Simulation summary

We ran r2SCAN+rVV10 on GeTaWS₇ [P1] and found that its volume is 21.3 Å³/atom.